Computed values

potassium cadmium zinc fluoride (KCdZnF6) (space group #149)
functional: r²SCAN
average QTAIM charge of K: 0.92 e
average QTAIM charge of Cd: 1.54 e
average QTAIM charge of Zn: 1.68 e
average QTAIM charge of F: -0.69 e

Mg3Pt12Cu (space group P4/mmm)
functional: r²SCAN
average QTAIM charge of Mg: 1.66 e
average QTAIM charge of Pt: -0.46 e
average QTAIM charge of Cu: 0.51 e